| Formula | Space group | Theory | Result |
|---|---|---|---|
| MgY2NiAu | Cmmm | PBEsol | unit-cell volume (20 atoms) 424.1 Å³ |
| NiTa4H5 | Imm2, orthorhombic | r²SCAN | conventional cell volume (Z = 2) 192.0 Å³; volume per atom 9.600 Å³ |
| PdPtFe2SiGe | P4mm, tetragonal | r²SCAN | unit cell volume 81.54 Å³; number of formula units Z 1 |
| PbAlPd2 | P2_1/c, monoclinic | HSE06 | volume of the conventional unit cell (Z = 4) 291.8 Å³ |